Calculated properties

A barium monovacancy (V_Ba) in tetragonal BaMgBiF [#129] (in the growth regime where the defect forms most readily) was studied in r²SCAN+rVV10 with HSE06 band edges (remark: further charges may be stable), where its formation energy (EF = Eg/2) equals 2.23 eV.
PdZn [C2/m] was studied in r²SCAN, where its main component Vzz of the EFG tensor at Pd equals 4.96 ×10²¹ V/m², its (Vxx − Vyy)/Vzz at the Pd site equals 0.05, its size of the Pd NMR quadrupolar coupling CQ equals 79.2 MHz, its maximum palladium nuclear quadrupole resonance (NQR) frequency equals 23.8 MHz, its main component Vzz of the EFG tensor at Zn equals -2.76 ×10²¹ V/m² and its (Vxx − Vyy)/Vzz at the Zn site equals 0.16.
Na3Tl3ZnBr8 [R-3m] was studied in r²SCAN+rVV10, where its heat of formation equals -1.25 eV/atom.
monoclinic AgTeO₃ [#11] was studied in r²SCAN+SOC, where its largest principal value of the undoped σ/τ tensor at 900 K equals 0.00047 ×10¹⁸ per Ω m s, its second-largest principal value of intrinsic σ/τ at 900 K equals 0.00033 ×10¹⁸ per Ω m s and its undoped electrical conductivity normalised by relaxation time τ (third principal axis, 900 K) equals 0.00029 ×10¹⁸ per Ω m s.